Calculated properties

Task: estimate the DFT-r2SCAN result for BaAl3 (I-4m2).
Answer: cell volume (Z = 8) 836.5 Å³ and volume per atom 26.14 Å³

Task: estimate the MACE-MPA-0 (machine-learned potential) result for In3Ag5O4 (C2/m).
Answer: cell volume 471.4 Å³ and number of atoms in the cell 24

Task: estimate the DFT (LDA) result for Ge3As4 (Fd-3m).
Answer: cell volume (Z = 8) 1206 Å³

Task: estimate the DFT-r2SCAN result for SrCoSb2S5 (P21/c).
Answer: cell volume 1786 Å³ and number of formula units Z 8

Q: What does DFT-HSE06 give for Sr4MgZnSb3As (Cm)?
A: The cell volume (20 atoms) is 640.3 Å³.

Task: estimate the PET-OMat-S (machine-learned potential) result for SrZrPd4Ga4 (P4mm).
Answer: cell volume (Z = 1) 189.6 Å³

Q: What does PET-MAD-S 1.6 (machine-learned potential) give for V2In (Cmcm)?
A: The cell volume is 189.3 Å³ and the number of atoms in the cell is 12.

Q: What does DFT-HSE06 give for VCr7 (Cmmm)?
A: The cell volume is 180.7 Å³ and the number of formula units Z is 2.